Calculated properties

1. Hf2TiNi2Pt2As4 in Pm: r2SCAN conventional cell volume 181.3 Å³, number of atoms in the cell 11
2. HfNi5 in Cmmm: PBEsol conventional cell volume 141.3 Å³, number of formula units Z 2
3. YAgOS in R-3m: GAM conventional cell volume (hexagonal axes, 24 atoms) 442.3 Å³
4. MgAl2SnO6 in P-3m1: HSE06+D3 conventional cell volume (Z = 1) 112.2 Å³
5. cubic perovskite CaHfO3 in Pm-3m: PBEsol conventional cell volume 67.03 Å³, number of atoms in the cell 5
6. RuIn2 in P4/mmm: MACE-MPA-0 (machine-learned potential) conventional cell volume (3 atoms) 64.88 Å³, volume per atom 21.63 Å³
7. Bi3Te4 in R-3m: r²SCAN+rVV10 conventional cell volume (hexagonal axes) 723.9 Å³, number of atoms in the cell 21
8. ReFe in C2/m: WC conventional cell volume (Z = 4) 99.12 Å³